Simulation summary

compound & symmetry & method & result \\
\hline
ZnAg2SiTe4 & I-4, No. 82 & DFT-PBEsol & unit-cell volume 463.0 Å³; number of formula units Z 2; volume per atom 28.93 Å³ \\
Sn4Si3Ge & Cm, No. 8 & DFT-PBE & volume of the unit cell (16 atoms) 452.1 Å³ \\
half-Heusler YPdBi & F-43m & PET-OMAD-S (machine-learned potential) & cell volume V (12 atoms) 291.0 Å³ \\
ZnPt3Sc4 & P4/mmm, No. 123 & DFT-PBEsol & volume of the unit cell 139.4 Å³; number of atoms in the cell 8; volume per atom 17.42 Å³ \\
Al4CuAu3La2 & P-4m2, No. 115 & DFT-PBEsol & unit cell volume (10 atoms) 198.9 Å³ \\
PbCdGeO4 & Pmc21, No. 26 & DFT-PBEsol & unit cell volume (14 atoms) 193.7 Å³ \\
Cs8Fe8SnSi15O48 & P1 & r2SCAN+U & volume of the unit cell (80 atoms) 1349 Å³ \\
Ni2PdGe2Si & P4mm, No. 99 & vdW-DF-cx & unit cell volume 84.07 Å³; number of atoms in the cell 6 \\
Hg2PoS & I-42d, No. 122 & r2SCAN+rVV10 & unit cell volume (Z = 4) 499.4 Å³ \\
AgGdLa2 & I4/mmm, No. 139 & DFT-r2SCAN & unit cell volume 498.7 Å³; number of atoms in the cell 16 \\
Rb4V3F10 & I4/mmm & r2SCAN+U & unit cell volume (34 atoms) 535.2 Å³; volume per atom 15.74 Å³ \\
CuTeCl5 & P-1, No. 2 & r2SCAN+U+rVV10 & unit cell volume (14 atoms) 354.5 Å³ \\